With r2SCAN+U, we obtain for AuF6Fe [R-3, rhombohedral] (absolute temperature 300 K) a lattice thermal conductivity of 6.2 W/(m K), an isotopically pure lattice thermal conductivity of 6.2 W/(m K), a lattice thermal conductivity in 100 nm grains of 4.5 W/(m K), a lattice thermal diffusivity of 2.4 mm²/s, an isochoric heat capacity of 2.63 MJ/(m³ K) and a heat capacity weighted anharmonic linewidth percent of frequency of 3.0.
With HSE06, we obtain for a statistically disordered mixed crystal of Gd2Sn1.5Ru0.5O7 [Fd-3m, cubic] a calculated band gap of 2.19 eV.
With r2SCAN + SOC, we obtain for Zn2FeV3O8 [R-3m] an orbital moments (spins along c, V) of -0.033 μB and an orbital moments (spins along a, V) of -0.029 μB.
Calculations on Al3Y2 [Immm, orthorhombic] with r²SCAN yield a states at the Fermi level per eV per atom of its element (Y 4d) of 0.85 and a states at the Fermi level per eV per atom of its element (Al 3p) of 0.32.
With r²SCAN, we obtain for CrPt2Ta [P4/mmm, tetragonal] a resistivity times mean free path along worst axis of 10.9 ×10⁻¹⁶ Ω m² and a spin polarisation of current of -44 %.
Calculations on electrons in PbS [Pm-3m] with r2SCAN + SOC (remark: The undoped crystal's own electrons and holes change the coefficient by 10 μV/K or more up to 10²¹ per cm³ at 300 K, up to 10²¹ at 600 K and up to 10²¹ at 900 K, and the second set's often at heavier doping and lower temperature too. Those values, of which some even have their sign reversed, hang on the overlap, and on giving electrons and holes the same relaxation time. r2SCAN can close a real gap. HSE06 gives these bands no gap) yield a Seebeck coefficient at 900 K (doping 1e+18 per cm³) of 81 μV/K, a Seebeck coefficient at 900 K (doping 1e+19 per cm³) of 81 μV/K, a Seebeck coefficient at 900 K (doping 1e+20 per cm³) of 79 μV/K and a Seebeck coefficient at 900 K (doping 1e+21 per cm³) of 31 μV/K.
With r²SCAN, we obtain for Au2Pd2Ta [C2/m, monoclinic] a volume of 16.1 Å³/atom.
With r2SCAN+U, we obtain for FeO11V3Zn2 [P-1, triclinic] a field gradient Vzz (Fe) of -3.77 ×10²¹ V/m² and a field gradient's asymmetry (Fe) of 0.56.
With dielectric-dependent PBE0, we obtain for a Si channel with an a-GaYO3 dielectric (remark: a learned potential made the glass; this method failed its lab check) a calculated insulator gap of 5.423 eV.
Calculations on BaCa4Si3 [P4/mmm, tetragonal] with r²SCAN yield a field gradient Vzz (Ba) of 7.44 ×10²¹ V/m², a field gradient's asymmetry (Ba) of 0.00, a quadrupole coupling size (Ba) of 42.5 MHz, a highest NQR line (Ba) of 21.2 MHz, a field gradient Vzz (Ca) of -0.60 ×10²¹ V/m² and a field gradient's asymmetry (Ca) of 0.96.
With r²SCAN, we obtain for BPd6SnSr2 [R-3m, rhombohedral] an electrons per atom (filled shells, B 2p) of 2.5 and a band centre from the Fermi level (filled shells, B 2p) of -4.28 eV.
Calculations on Au2Rb2Te4Th [C2/m, monoclinic] (fixed K2ThAu2Te4 cell) with PBEsol yield a lowest optical phonon at the zone centre (negative if imaginary) of 13.88 cm⁻¹.
Calculations on LaNa3Np2Se6 [C2/m, monoclinic] with r2SCAN+rVV10 yield an electrons per atom (filled shells, La 5d) of 1.8, an electrons per atom (filled shells, La 4f) of 0.2, a band centre from the valence band top (filled shells, La 4f) of -2.18 eV, an electrons per atom (filled shells, Np 6d) of 1.9, an electrons per atom (filled shells, Np 5f) of 4.2 and a band centre from the valence band top (filled shells, Np 5f) of -0.73 eV.
With HISS, we obtain for a substitutional bromine impurity at the oxygen site (Br_{O}) (site 1 of 3) in Ag2BiO3 [Pnn2, orthorhombic] (substitution level 1/12) a calculated gap between filled and empty levels of 1.152 eV, a net spin moment of the cell of 1 μB and a largest spin moment on one atom of 0.195 μB.
With r2SCAN, harmonic, we obtain for NaLi4F5 [R-3m] a top of the phonon spectrum by r2SCAN of 629 cm⁻¹, a ratio of the lowest phonon gap's upper edge to its lower (1 if there is no gap) by r2SCAN of 1 and a harmonic heat capacity per volume at 298 K by r2SCAN of 3.92 MJ/(m³·K).
Calculations on F8In2MoRb [C2/m, monoclinic] with HSE06 yield a calculated least direct gap of 2.53 eV.
With vdW-DF-cx, we obtain for neutral interstitial hydrogen (H_{i}) in Pd8Rh [I4/mmm, tetragonal] (supercell of 27 atoms, under rhodium-rich conditions) (remark: doubtful: it includes the strain energy of another functional's geometry) a formation energy of -0.27 eV.
Calculations on O8V3Zn(110) surface [Iba2, orthorhombic] (outermost layer O, subsurface O and 2 O) with r2SCAN+U yield a surface energy of 0.38 J/m2.
Calculations on CaPtAl2 [Cmcm] with r²SCAN yield a states at Fermi level with spin-orbit coupling of 0.38 per eV per atom and a cohesive energy with spin-orbit coupling of 4.53 eV/atom.
Calculations on ScPd5Sn [P4/mmm] with r²SCAN yield a calculated band gap with spin-orbit coupling of 0.00 eV.
Calculations on Cl5CsPd2 [Pnma, orthorhombic] with r2SCAN+rVV10 yield a gap slope with pressure of -45.6 meV/GPa, a calculated gap slope with log volume of 0.79 eV, a calculated least direct gap slope with log volume of 0.67 eV and a hydrostatic bulk modulus of 17.3 GPa.
Calculations on a vacancy on the selenium sublattice (V_{Se}) in ordered SiSe1.5S0.5 [Cm, monoclinic] (Wyckoff position 2a (0.12, 0, 0.35)) with r2SCAN+rVV10 with HSE06 band edges yield a unpaired electrons (charge 0) of 0.00 and a unpaired electrons (charge -1) of 1.
With r²SCAN, we obtain for GeO4Ti [Cmmm, orthorhombic] a calculated least direct gap of 1.71 eV.
With r²SCAN, we obtain for Cr8Cu3GaSe16 [R3m, rhombohedral] a net magnetic moment of 0.80 μB/atom.
Calculations on Be3N2 [Pn-3m] with r²SCAN yield a formation energy of -0.92 eV/atom. Experimentally, Be3N2 (Ia-3) has a formation enthalpy of -588.5 kJ/mol, or -1.22 eV/atom (298 K).
Calculations on a substitutional hafnium impurity at the zirconium site (Hf_{Zr}) in CoRhZr4 [I422, tetragonal] (substitution level 1/16) with r²SCAN yield a density of states within about 0.4 eV of the Fermi level of 1.112 states/eV per atom.
Calculations on Pr3Rb3S8Zr [R-3m, rhombohedral] with r2SCAN+rVV10 shifted to the HSE06 gap (remark: 4f levels left out) yield a calculated onset above band gap of 0.44 eV, an onset of direct absorption at 10 per μm of 3.43 eV, a direct absorption at 589 nm of 0.00 per μm and an efficiency of an ideal solar cell 0.5 μm thick by direct absorption of 3.5 %.
Calculations on a 4H-SiC channel with an a-B0.8Sr0.2O1.4 dielectric with r²SCAN (remark: a learned potential made the glass) yield an insulator density of 2.36 g/cm³ and an insulator's optical permittivity of 2.21.
Calculations on AsCoTe [Pmn2_1, orthorhombic] with r²SCAN yield an elastic constant (C11) of 206 GPa, an elastic constant (C12) of 88.9 GPa, an elastic constant (C13) of 35.4 GPa, an elastic constant (C22) of 193 GPa, an elastic constant (C23) of 53.8 GPa and an elastic constant (C33) of 271 GPa.
Calculations on Ni2RhV [Pmmn, orthorhombic] with r²SCAN yield a mean interband ε2 from 800 to 2500 nm of 61.
Calculations on Sn4GeS4Se [R3m] with N12 yield a mean electron effective mass of 0.21 m_e.
Calculations on Li2MoO6U [P1, triclinic] with r2SCAN+U yield a Neel temperature of 37 K, a mean field temperature of 50 K, a Curie Weiss temperature of 46 K, a magnon bandwidth of 21 meV, a fastest magnon speed of 2.2 km/s and a slowest magnon speed of 0.79 km/s.